First-principles data

Within LDA, In₂GaP₂Sb(100) (I4̄m2) (6.3 Å thick) is found to have a computed band gap of 0.00 eV.
Within r²SCAN, an excess electron self-trapped as a small polaron in BaInGaF₆ (barium indium gallium fluoride) (P3m1) is found to have a trapping energy E_trap of 1.30 eV, a trap level below the conduction band edge of 3.74 eV, a lattice deformation energy of 2.44 eV and a hopping activation energy E_a of 0.89 eV.
Within r²SCAN, MoAl₅ intermetallic (P6₃22) is found to have a high-energy cut-off of the phonon spectrum of 52 meV.
NaSbSe2 (R-3m) (+0.75% biaxial strain in the (11-20) plane) was studied in MS0, where its V/N equals 26.0 Å^3/atom.
Ba₂MgSb₂ (barium magnesium antimonide) (Ibam) was studied in r2SCAN+rVV10, where its elastic shear modulus equals 17.2 GPa, its E-modulus equals 44.3 GPa, its Poisson coefficient equals 0.29, its mass density equals 4.81 g cm⁻³, its bulk modulus (K) equals 34.7 GPa and its universal anisotropic index equals 0.34.
hafnium yttrium tantalum zirconium oxide glass (Y/(Hf+Y+Ta+Zr) = 0.23, Ta/(Hf+Y+Ta+Zr) = 0.22, Zr/(Hf+Y+Ta+Zr) = 0.16) was studied in r2SCAN+rVV10 (remark: a learned potential made the glass), where its ρ equals 7.599 g cm⁻³, its E-modulus equals 127.343 GPa, its average number of nearest neighbors per cation equals 6.370, its average bond length equals 2.134 angstrom and its ΔE_f equals -3.591 eV atom⁻¹.
Within r2SCAN+rVV10, (N₂H₆)(HPO₃F)₂ (C2/c) is found to have a computed band gap of 6.40 eV.
Within r²SCAN, monoclinic NaSbS2 (C2/c) is found to have a hole–LO-phonon Fröhlich coupling α_h of 1.32, a hole-polaron binding energy E_b of 38 meV, a hole effective mass including the polaron correction of 0.48 mₑ and an average energy of the polar longitudinal-optic modes of 28 meV.
Within r²SCAN, ScCr₂Co intermetallic (Pmma) is found to have a formation enthalpy of -0.07 eV atom⁻¹.
Within r²SCAN, Ba3Pd4Al2 (C2/m) is found to have an elastic constant C46 of 4.0 GPa.
Within r²SCAN, NiPd₅ intermetallic (Cmmm) is found to have a fractional change in magnetic moment per fractional change in volume of 0.79 and a bulk modulus (K) of 184 GPa.
Within r2SCAN+rVV10 with HSE06 band edges, BeO(0001)A with a hexagonal MoS₂(0001) overlayer is found to have a valence band offset of the film with respect to the substrate of 1.75 eV and a conduction band offset of the film with respect to the substrate of -6.40 eV.
Na₂CeTiS₄ (sodium cerium titanium sulfide) (P2/m) was studied in r²SCAN, where its ρ × λ (worst axis) equals 498 ×10⁻¹⁶ Ω m² and its spin polarisation of the current equals 100 %.
Within MACE-MPA-0 (machine-learned potential), MnCu₂Al Heusler alloy is found to have a lowest zone-centre optic mode frequency (negative when imaginary) of 132.8 cm-1.
Within r²SCAN, Li₇Sn₂ intermetallic (Cmmm) is found to have an average volume of lithium atoms by Bader partitioning of 4.1 Å3 and an average volume of tin atoms by Bader partitioning of 65.3 Å3.
Within r2SCAN+rVV10, C₁₆H₁₆O₄S (P1̄) is found to have an electron effective mass along [110] of 16 mₑ and an electron effective mass at 21° from [11̄0] of 26 mₑ.
Within r²SCAN, RaLaEuZnO₅ (Fmmm) is found to have a magnitude of m_s(Eu) with SOC of 5.97 Bohr magnetons and a total spin magnetic moment with spin-orbit coupling of 5.97 μB per formula unit.
Within r2SCAN with HSE06 band edges, a N-for-O substitution (NO) in rutile HfO₂ (P4₂/mnm) (remark: further charges may be stable) is found to have a zero-phonon line energy E_ZPL for capture of an electron by the defect with charge 0 of 3.73 eV.
YIr₂Ga₂ intermetallic (I4/mmm) was studied in HSE, where its V/N equals 17.7 Å^3/atom.
Within r2SCAN+D3(BJ)-ATM, a neutral In vacancy (site 2 of 5) in In5Ga3N8 (Pm) (32-atom cell, from the pure elements) is found to have an energy of formation of 6.23 eV.
Sr2Au9Zn3 (C222) was studied in r2SCAN+rVV10, where its mass density equals 13.38 g cm⁻³, its ΔE vs. competing phases equals 12 meV atom⁻¹, its crystal binding energy relative to isolated atoms equals 3.54 eV atom⁻¹ and its D(E_F) equals 0.25 per eV per atom.
A Zn-for-Fe substitution (ZnFe) in FeAl₃Si₂ (iron aluminum silicide) (Pbcn) (with 12.5% zinc) was studied in N12, where its DOS within ~0.4 eV of E_F equals 0.271 states/eV per atom.
Within r2SCAN + spin-orbit coupling, Ag₂MgBr₄ (silver magnesium bromide) (I4̄2m) is found to have a magnitude of the valence-band spin splitting of 6 meV, a spin-splitting coefficient α_VB of 0.14 eV Å and a SOC-induced conduction-band spin splitting of 0.00 meV.
La₂Ru₂Al₃ intermetallic (C2/m) was studied in r²SCAN, where its real part of the dielectric function at 633 nm equals -1.6 and its imaginary part of the dielectric function at 633 nm equals 21.